Q: What does PBEsol give for Al3Fe2 (space group I4/mmm, no. 139)?
A: The cell volume V is 120.9 Å³, the number of atoms in the cell is 10 and the volume per atom is 12.09 Å³.

Task: estimate the MACE-MPA-0 (machine-learned potential) result for Ta2La2O9 (space group C2/m, no. 12).
Answer: cell volume V 392.0 Å³ and number of formula units Z 2

Q: What does r²SCAN+rVV10 give for RbHgAsCl6 (space group P312)?
A: The unit cell volume is 276.0 Å³ and the number of atoms in the cell is 9.

Q: What does PBE give for AuPt3 (space group Pm-3m, no. 221)?
A: The unit cell volume (4 atoms) is 64.60 Å³.

Task: estimate the PBEsol result for TiMoSi (space group F-43m).
Answer: cell volume V (12 atoms) 206.2 Å³

Task: estimate the LDA result for copper nitride (Cu3N) (space group Pm-3m, no. 221).
Answer: unit cell volume 52.04 Å³ and number of formula units Z 1

Task: estimate the r²SCAN+U result for Mn3Ag6Cl14 (space group P3, no. 143).
Answer: unit cell volume (23 atoms) 553.4 Å³

Task: estimate the PBE result for lithium hydroxide (LiOH) (space group P4/nmm, no. 129).
Answer: unit cell volume 58.56 Å³, number of atoms in the cell 6 and volume per atom 9.760 Å³